First-principles data

La5GaSn2 (I4/mcm, tetragonal)
functional: DFT-r2SCAN
fractional change in magnetic moment per fractional change in volume: 1.65
B: 39.3 GPa

CaWF5 (C2/c, monoclinic)
functional: r²SCAN+U
fractional change in magnetic moment per fractional change in volume: 0.07
B: 69.2 GPa

ScTa2Ru3 (P4/mmm, tetragonal)
functional: DFT-r2SCAN
fractional change in magnetic moment per fractional change in volume: 6.93
B: 217 GPa

V2Pd9Zn (P4/mmm)
functional: DFT-r2SCAN
fractional change in magnetic moment per fractional change in volume: 1.81
B: 178 GPa

LaMnCoSi2 (I-4m2, tetragonal)
functional: DFT-r2SCAN
fractional change in magnetic moment per fractional change in volume: 1.38
B: 97.5 GPa

L21 GdAg2In
functional: DFT-r2SCAN
fractional change in magnetic moment per fractional change in volume: 0.05
B: 82.5 GPa

κ-Hf9W4Fe
functional: DFT-r2SCAN
fractional change in magnetic moment per fractional change in volume: 7.29
B: 144 GPa

TiTa2Fe8Al (P3m1, trigonal)
functional: DFT-r2SCAN
fractional change in magnetic moment per fractional change in volume: 1.44
B: 164 GPa

Fe3Co4 (I4/mmm, tetragonal)
functional: DFT-r2SCAN
fractional change in magnetic moment per fractional change in volume: 0.42
B: 199 GPa

Ba3Sr2Mg2 (R-3m)
functional: DFT-r2SCAN
fractional change in magnetic moment per fractional change in volume: 0.57
B: 13.0 GPa

Ca2MgSbO6 (P2_1/c, monoclinic)
functional: DFT-r2SCAN
fractional change in magnetic moment per fractional change in volume: 0.14
B: 134 GPa

Sr2NiNbO6 (C2/m, monoclinic)
functional: r²SCAN+U
fractional change in magnetic moment per fractional change in volume: 2.13

CaFeIrSi2 (I-4m2)
functional: DFT-r2SCAN
fractional change in magnetic moment per fractional change in volume: 1.30
B: 123 GPa

BaCr2P2 (I4/mmm)
functional: DFT-r2SCAN
fractional change in magnetic moment per fractional change in volume: 0.71
B: 60.8 GPa

Sc2MgC (R-3m, rhombohedral)
functional: DFT-r2SCAN
fractional change in magnetic moment per fractional change in volume: 0.70
B: 66.2 GPa

TaNb2Ru3 (Pmma, orthorhombic)
functional: DFT-r2SCAN
fractional change in magnetic moment per fractional change in volume: 2.47
B: 251 GPa

Ca2Fe2CP2 (C2/m, monoclinic)
functional: DFT-r2SCAN
fractional change in magnetic moment per fractional change in volume: 2.84
B: 70.3 GPa

Mn2PtGa (P4/mmm, tetragonal)
functional: DFT-r2SCAN
fractional change in magnetic moment per fractional change in volume: 0.58
B: 135 GPa

antiperovskite Mn3InN
functional: DFT-r2SCAN
fractional change in magnetic moment per fractional change in volume: 0.70
B: 102 GPa

Zr6FeBi2 (P-62m, hexagonal)
functional: DFT-r2SCAN
fractional change in magnetic moment per fractional change in volume: 2.15
B: 104 GPa

TbCoSi (Pnma, orthorhombic)
functional: DFT-r2SCAN
remark: 4f moments left out
fractional change in magnetic moment per fractional change in volume: 3.84
B: 91.2 GPa

Co3Pd4 (C2/m)
functional: DFT-r2SCAN
fractional change in magnetic moment per fractional change in volume: 0.01
B: 173 GPa

V2CoSi (Ama2, orthorhombic)
functional: DFT-r2SCAN
fractional change in magnetic moment per fractional change in volume: 4.54
B: 210 GPa

MnRu4Al3 (P4/mmm, tetragonal)
functional: DFT-r2SCAN
fractional change in magnetic moment per fractional change in volume: 1.65
B: 221 GPa

Gd5Ir2 (C2/c, monoclinic)
functional: DFT-r2SCAN
fractional change in magnetic moment per fractional change in volume: 0.09
B: 63.6 GPa

Ba2InSnO6 (Fm-3m, cubic)
functional: DFT-r2SCAN
fractional change in magnetic moment per fractional change in volume: 0.10
B: 128 GPa

Ba3SrZn2 (P4mm, tetragonal)
functional: r²SCAN+rVV10
fractional change in magnetic moment per fractional change in volume: 3.18
B: 15.9 GPa

rock-salt europium monotelluride (Fm-3m, cubic)
functional: r²SCAN+rVV10
fractional change in magnetic moment per fractional change in volume: 0.00
B: 37.5 GPa
lab value: bulk modulus = 35.7 GPa (77.6 K)

Ca6PtSb2 (P-62m, hexagonal)
functional: r²SCAN+rVV10
fractional change in magnetic moment per fractional change in volume: 0.63
B: 43.6 GPa

Fe2MnAl (P4/mmm, tetragonal)
functional: DFT-r2SCAN
fractional change in magnetic moment per fractional change in volume: 0.54
B: 151 GPa

Ti2VRu3 (P4/mmm)
functional: DFT-r2SCAN
fractional change in magnetic moment per fractional change in volume: 4.42
B: 235 GPa

Mn2CoAl (P4mm)
functional: DFT-r2SCAN
fractional change in magnetic moment per fractional change in volume: 1.20